Compound & Symmetry & System & Theory & Result \\
\hline
AlTaTiC & P-6m2 & - & r²SCAN & ε1 at 633 nm 3.3; imaginary part of the dielectric function at 633 nm 15 \\
InGeSe3 & P-31m & electrons as charge carriers & HSE06+SOC & peak τ-scaled power factor σS²/τ at 900 K under the constraint abs(S) ≥ 100 μV K⁻¹ 8.0 ×10¹⁰ W/(m K² s) \\
film of MgCl2 (0001) [P-3m1] on Rb2TeCl6 (111) [Fm-3m] & - & - & r2SCAN+rVV10 & work of separation W_sep 0.200 J m-2; minimum interfacial distance 3.67 Å; interface dipole Δ -0.0976 eV \\
VNbTaO6 & P-31c & - & r2SCAN+U & pressure derivative of the band gap -4.6 meV/GPa; theoretical volume deformation potential of the band gap aV 1.01 eV; theoretical direct-gap volume deformation potential aV 1.29 eV; logarithmic volume derivative of the magnetic moment 0.37; bulk modulus −V(∂P/∂V) 220 GPa \\
Pd in contact with H-terminated diamond (110) & - & - & r²SCAN & interfacial energy σ 0.52 J m-2 \\
RhAg2NaCl8 & P-1 & - & r2SCAN+rVV10 & electron effective mass at 22° from [111] 2.7 m_0; electron effective mass at 14° from [10−1] 9.9 m_0; electron effective mass at 17° from [1−11] 10 m_0 \\
Ir3BSb & P1 & - & r2SCAN+rVV10 & magnetic moment 0.0 μB per atom \\
La3CoBi & Pm-3m & - & r2SCAN+rVV10 & avg. Bader charge (La) 1.03 e; avg. Bader charge (Co) -1.33 e; avg. Bader charge (Bi) -1.77 e \\